Calculated properties

Compound  Symmetry  Functional  Remark  Result
InAlS3  R-3  DFT-PBEsol  -  conventional cell volume (hexagonal axes, 30 atoms) 582.2 Å³
ScFeMo4  C2/m, no. 12  PET-OMat-S (machine-learned potential)  -  conventional cell volume 190.1 Å³; number of formula units Z 2; volume per atom 15.84 Å³
MgPd4In2Si  P4/mmm, no. 123  DFT-r2SCAN  -  conventional cell volume (8 atoms) 127.2 Å³
SiSn  P2/c  GFN1-xTB (tight binding)  -  conventional cell volume 76.08 Å³; number of formula units Z 2
CrB4  Pnnm  DFT-r2SCAN  -  conventional cell volume (10 atoms) 73.15 Å³
nickel rhodite  Imma, no. 74  r2SCAN+U  -  conventional cell volume 308.0 Å³; number of formula units Z 4
Pb2Si7Ge  Cm  PET-OMAD-S (machine-learned potential)  -  conventional cell volume 469.9 Å³; number of formula units Z 2
FeTe5  Cmmm, no. 65  DFT-r2SCAN  doubtful  conventional cell volume (12 atoms) 374.1 Å³
In4AlP4Bi  Imm2, no. 44  DFT-r2SCAN  -  conventional cell volume 534.5 Å³; number of atoms in the cell 20; volume per atom 26.72 Å³
Mg3CdHgSeTe4  Cm  DFT-HSE06  -  conventional cell volume 658.9 Å³; number of atoms in the cell 20
TaNbNi2Al4  Cm  PET-OMat-S (machine-learned potential)  -  conventional cell volume 236.5 Å³; number of formula units Z 2
InBP2  R3m, no. 160  DFT-r2SCAN  -  conventional cell volume (hexagonal axes, Z = 3) 219.2 Å³